Computed values

r2SCAN+rVV10 predicts that Rb3SbCl6 [Fm-3m, No. 225] has a total spin moment of 0.00 μB/formula unit. AM05 gives NbMo2CrN4 [P2/m, No. 10] a total spin moment of 0.00 μB/formula unit. DFT (r2SCAN) predicts that Ni3In2Se2 shandite has a total spin moment of 0.00 μB/formula unit. DFT (r2SCAN) gives Fe7Ga [I4/mmm, No. 139] a total spin moment of 17.80 μB/formula unit. PBE+U gives hexagonal perovskite rubidium nickel trichloride (remark: other calculations of this phase find no net moment) a total spin moment of 2.0 μB/formula unit. DFT (PBEsol) predicts that Fe4Co3IrAl5Si3 [R3m, No. 160] has a total spin moment of 0.00 μB/formula unit. DFT (r2SCAN) gives Ba3Y2P4 [C2/c, No. 15] a total spin moment of 0.00 μB/formula unit. HSE06+D3 predicts that Rb2Cd3SnP4 [P-3m1] has a total spin moment of 0.00 μB/formula unit. DFT (r2SCAN) predicts that BaSmCuS3 [Cmcm, No. 63] (remark: 4f moments left out) has a total spin moment of 0.00 μB/formula unit. DFT (r2SCAN) gives Mg2FeIr2 [P4/nmm, No. 129] a total spin moment of 0.00 μB/formula unit. DFT (r2SCAN) gives Mn6SiB2 [Immm, No. 71] a total spin moment of 0.00 μB/formula unit. r2SCAN+U gives MgZnFe4O8 [R3m, No. 160] a total spin moment of 10.00 μB/formula unit. r2SCANh gives Sr16PdSn7O32 [P2/m, No. 10] a total spin moment of 0.00 μB/formula unit. DFT (PBE) predicts that SrGaSi [P-6m2, No. 187] has a total spin moment of 0.00 μB/formula unit. DFT (r2SCAN) predicts that monoclinic NiCo2Se4 [C2/m] has a total spin moment of 0.00 μB/formula unit. hybrid DFT (HSE06) predicts that InGa2Te3 [C2/m, No. 12] has a total spin moment of 0.00 μB/formula unit. DFT (r2SCAN) predicts that NaLiAg2O2 [Ibam, No. 72] has a total spin moment of 0.00 μB/formula unit. r2SCAN+D4 gives AlICl6 [C2/m, No. 12] a total spin moment of 0.00 μB/formula unit. DFT (r2SCAN) gives BeTa2O6 [P42/mnm] a total spin moment of 0.00 μB/formula unit. DFT (r2SCAN) predicts that LiLaTa2O7 [I-4m2, No. 119] has a total spin moment of 0.00 μB/formula unit. MGGAC predicts that CeTeH [P63/mmc] (remark: another spin order may be lower) has a total spin moment of 1.00 μB/formula unit. r2SCAN+rVV10 gives Ba2OSe [P4/nmm] a total spin moment of 0.00 μB/formula unit. r2SCAN+U gives CuNi2O3 [Ama2, No. 40] a total spin moment of 0.00 μB/formula unit. r2SCAN+U predicts that Cr2VO6 [P-1, No. 2] (remark: the magnetic order is undecided) has a total spin moment of 5.00 μB/formula unit.